Computed values

A freestanding sheet of SnAsSe3 was studied in r²SCAN+D3(BJ), where its near-Fermi-level density of states (DOS, window half-width ≈ 0.2 eV) equals 0.486 states/eV per atom.